Calculated properties

r2SCAN run on Cs2CuInCl6 (Fm-3m) finished: unit-cell volume = 1069 Å³, number of atoms in the cell = 40
MACE-MPA-0 (machine-learned potential) run on Zn2SrGe2 (I4/mmm, #139) finished: unit-cell volume (Z = 2) = 208.5 Å³
PBEsol run on Ta5Zr2 (I4/mmm, #139) finished: unit-cell volume = 264.8 Å³, number of formula units Z = 2
r2SCAN run on NiGa2 (I4/mmm) finished: unit-cell volume = 177.8 Å³, number of atoms in the cell = 12
LAK run on Al6NbTi (Cmmm, #65) finished: unit-cell volume (Z = 2) = 255.0 Å³, volume per atom = 15.94 Å³
PET-OMat-S (machine-learned potential) run on Zr2CN (R-3m, #166) finished: unit-cell volume (hexagonal axes) = 151.4 Å³, number of formula units Z = 3
r2SCAN run on MgPbO3 (R3c, #161) finished: unit-cell volume (hexagonal axes, 30 atoms) = 361.8 Å³, volume per atom = 12.06 Å³
PET-MAD-S 1.6 (machine-learned potential) run on Bi2ZnBa2 (Ibam, #72) finished: unit-cell volume = 762.5 Å³, number of atoms in the cell = 20, volume per atom = 38.13 Å³
HSE06 run on AlPt2Ni2 (C2/m, #12) finished: unit-cell volume (Z = 2) = 130.0 Å³, volume per atom = 13.00 Å³
r2SCAN run on Nb2O5 (Pmmn) finished: unit-cell volume (Z = 2) = 196.4 Å³
RPBE run on Ni2VGa (Fm-3m) finished: unit-cell volume = 200.5 Å³, number of atoms in the cell = 16
r2SCAN run on In3YSb2Te6 (Cm) finished: unit-cell volume = 833.9 Å³, number of formula units Z = 2